First-principles data

| crystal | symmetry | system | theory | remark | result | experiment |
|---|---|---|---|---|---|---|
| KCrP2S7 | C2 | - | r²SCAN + SOC | - | magnetocrystalline anisotropy coefficient 0.0051 MJ/m³; magnetocrystalline energy 0.0084 meV per magnetic atom | - |
| monoclinic thallium(I) hydroxide | P2_1 | - | r²SCAN+rVV10 | - | hole density-of-states effective mass 0.93 m_e; effective density of states for holes at T = 300 K 2.2e+19 per cm³; ΔE(VB1–VB2) 1.84 eV | - |
| tetragonal P1 Pt5 Tl1 | P4/mmm | - | r2SCAN | - | real relative permittivity (n² − k²) at 633 nm 3.2; ε″(633 nm) 29 | - |
| cubic Am1 Cs2 I6 Li1 | Fm-3m | - | r²SCAN+rVV10 | - | average volume per atom 42.8 A^3/atom | - |
| orthorhombic Cu1 V2 Zn1 | Pmma | - | r2SCAN | - | size of the Zn NMR quadrupolar coupling CQ 7.91 MHz; frequency of the uppermost Zn NQR line 2.13 MHz | - |
| LuPd(110) (Pm-3m) covered by TaB2(10-11) (P6/mmm) | - | - | r²SCAN+rVV10 | - | W_sep 2.82 J m-2; shortest nearest-neighbour distance across the interface 2.29 Å; contact potential difference Φ(TaB2) − Φ(LuPd) 0.93 eV | - |
| tetragonal Al2 Fe1 Mg1 Rh4 | P4/mmm | - | r2SCAN | - | bare Drude plasma energy 4.23 eV; minimum Drude plasma frequency over polarization directions 3.79 eV; ħω of the lowest plasmon 19.48 eV; opaque-surface solar absorptance α_sol 45 %; visible light transmittance of a 10 nm film 20 %; spectral extent of optical hyperbolicity 0.00 eV | - |
| BaS(100) (Fm-3m) covered by Mo5Si3(110) (I4/mcm) | - | - | r²SCAN+rVV10 | this method failed a lab check: work of separation | W_sep 1.24 J m-2 | - |
| CsKSe | Pnma | - | r²SCAN+rVV10 | - | average Bader charge of Cs 0.73 e; average Bader charge of K 0.77 e; average Bader charge of Se -1.50 e | - |
| tetragonal As4 Be1 Sn2 Zn1 | I-4 | - | HSE06 | - | computed direct band gap 1.164 eV | - |
| monoclinic Br1 Ca1 I2 Rb1 | P2_1/m | (0 1 0)-oriented surface, 6.9 Å thick film | PBEsol+D3(BJ) | doubtful: it includes the strain energy of another functional's geometry | surface energy per unit area 0.39 J m-2 | - |
| tetragonal Ca2 Sr1 Zn3 | P4/mmm | - | HSE06 | without LO-TO splitting | maximum zone-center phonon frequency (no LO-TO splitting) 169 cm^-1 | - |
| monoclinic Cu3 O11 V2 | C2/m | - | r2SCAN | - | heat of formation -1.35 eV per atom | - |
| rhombohedral yttrium oxychloride | - | - | HSE06+D3 | - | unit-cell parameter a 3.778 Å; cell parameter along the c axis 28.33 Å; mass density 3.992 g cm⁻³; mean nearest-neighbour (NN) spacing 2.430 Å | a = 3.776, c = 27.95 Å (trigonal, YOF type, single crystal) |
| SrGeF | R-3m | (11-20) surface, 4.1 Å film | WC | - | surface ionization potential (IP) 3.02 eV | - |
| tetragonal Br1 I4 Rb5 | I4/mmm | - | r2SCAN | - | lowest ω_opt(Γ) (< 0 if imaginary) 15.86 cm^-1; mean electronic dielectric constant ε∞ 2.595; directionally averaged long-wavelength refractive index 1.611; double refraction (ne − no) -0.002 | - |